Calculated properties

Q: What does r²SCAN give for SrCuP (#194)?
A: The volume of the unit cell (6 atoms) is 124.0 Å³.

Task: estimate the PET-OMAD-S (machine-learned potential) result for luzonite-type InGa<sub>3</sub>P<sub>4</sub>.
Answer: unit cell volume 171.0 Å³ and number of formula units Z 1

Task: estimate the MACE-MPA-0 (machine-learned potential) result for Ba<sub>3</sub>Ti<sub>2</sub>SnO<sub>9</sub> (#65).
Answer: unit-cell volume (30 atoms) 407.2 Å³ and volume per atom 13.57 Å³

Q: What does optB88-vdW give for MoTiC<sub>2</sub> (#166)?
A: The unit-cell volume (hexagonal axes, 12 atoms) is 122.9 Å³.

Task: estimate the PET-OMat-S (machine-learned potential) result for Pb<sub>3</sub>Hf<sub>2</sub>S<sub>7</sub> (#139).
Answer: cell volume (24 atoms) 602.7 Å³ and volume per atom 25.11 Å³

Task: estimate the rev-vdW-DF2 result for Zr3Pd4Sb4 (I-42m).
Answer: cell volume V (Z = 2) 514.2 Å³

Q: What does r²SCAN+D3(BJ) give for Ga3N2P (Imm2)?
A: The unit-cell volume is 165.2 Å³ and the number of formula units Z is 2.

Task: estimate the SevenNet-0 (machine-learned potential) result for YTaN<sub>2</sub>O (#46).
Answer: cell volume 252.6 Å³, number of atoms in the cell 20 and volume per atom 12.63 Å³

Task: estimate the optB88-vdW result for CaIrAl<sub>4</sub>Si<sub>2</sub> (#123).
Answer: cell volume V (Z = 1) 148.1 Å³

Task: estimate the LAK result for AlGa<sub>4</sub>AsSb<sub>4</sub> (#8).
Answer: volume of the unit cell 585.9 Å³ and number of atoms in the cell 20

Q: What does r²SCAN+U give for Cu<sub>2</sub>Mn<sub>3</sub>(AsO<sub>4</sub>)<sub>3</sub> (#15)?
A: The volume of the unit cell is 1016 Å³, the number of atoms in the cell is 80 and the volume per atom is 12.70 Å³.

Q: What does r²SCAN give for SrAgSb (#187)?
A: The volume of the unit cell is 87.78 Å³ and the number of formula units Z is 1.

Task: estimate the MACE-MPA-0 (machine-learned potential) result for La<sub>2</sub>RuAlO<sub>6</sub> (#123).
Answer: unit cell volume 118.9 Å³, number of atoms in the cell 10 and volume per atom 11.89 Å³

Q: What does HSE12 give for Pt<sub>4</sub>NbV<sub>3</sub> (#139)?
A: The volume of the conventional unit cell (Z = 2) is 230.3 Å³.

Task: estimate the LDA result for Ti<sub>6</sub>Ga<sub>2</sub>O (#164).
Answer: volume of the conventional unit cell 125.0 Å³, number of formula units Z 1 and volume per atom 13.89 Å³

Q: What does r²SCAN give for ThIr (Cmcm)?
A: The cell volume V is 187.6 Å³ and the number of atoms in the cell is 8.

Q: What does r²SCAN give for Sn<sub>3</sub>Pb<sub>3</sub>Se<sub>2</sub>Te<sub>4</sub> (#6)?
A: The unit cell volume (Z = 1) is 389.5 Å³ and the volume per atom is 32.46 Å³.

Task: estimate the rVV10 result for LiYCl<sub>4</sub> (#12).
Answer: unit cell volume (12 atoms) 298.2 Å³ and volume per atom 24.85 Å³

Q: What does PET-MAD-S 1.6 (machine-learned potential) give for AlB2-type niobium diboride?
A: The conventional cell volume is 27.97 Å³ and the number of formula units Z is 1.

Task: estimate the PET-OMat-S+D3(BJ) (machine-learned potential) result for In3Ga5Al2As2Sb8 (Pm).
Answer: volume of the conventional unit cell 589.4 Å³, number of formula units Z 1 and volume per atom 29.47 Å³

Task: estimate the r²SCAN result for Y12Ni6In (Im-3).
Answer: unit-cell volume 921.9 Å³ and number of atoms in the cell 38

Q: What does PBEsol give for LaCo<sub>2</sub>Ga<sub>9</sub> (#191)?
A: The volume of the conventional unit cell is 199.2 Å³ and the number of formula units Z is 1.

Task: estimate the SevenNet-l3i5 (machine-learned potential) result for Re<sub>6</sub>IrPd (#187).
Answer: conventional cell volume (Z = 1) 119.6 Å³

Task: estimate the PET-OMat-S (machine-learned potential) result for LiB (lithium monoboride) (#194).
Answer: cell volume V 43.21 Å³ and number of atoms in the cell 4

Q: What does r²SCAN give for YTi2Ni9 (R-3m)?
A: The unit-cell volume (hexagonal axes) is 454.3 Å³, the number of atoms in the cell is 36 and the volume per atom is 12.62 Å³.

Task: estimate the PBEsol result for BaCaI<sub>4</sub> (#65).
Answer: unit cell volume (12 atoms) 569.2 Å³

Task: estimate the WC result for BaPbS<sub>2</sub> (#6).
Answer: volume of the conventional unit cell (Z = 1) 118.0 Å³ and volume per atom 29.50 Å³

Q: What does sX-LDA give for ZnCdSn<sub>2</sub>Sb<sub>4</sub> (#82)?
A: The conventional cell volume is 511.5 Å³ and the number of atoms in the cell is 16.

Task: estimate the r²SCAN result for LaRuSi (P4/nmm).
Answer: conventional cell volume 129.5 Å³, number of atoms in the cell 6 and volume per atom 21.59 Å³

Task: estimate the r²SCAN+U result for Ni3HfO5 (P21/c).
Answer: unit cell volume 748.8 Å³ and number of atoms in the cell 72

Task: estimate the LDA result for Ag<sub>2</sub>S (silver sulfide) (#63).
Answer: cell volume V (12 atoms) 219.7 Å³

Task: estimate the optPBE-vdW result for Y<sub>2</sub>VIrRh<sub>2</sub> (#12).
Answer: cell volume V 216.3 Å³, number of atoms in the cell 12 and volume per atom 18.02 Å³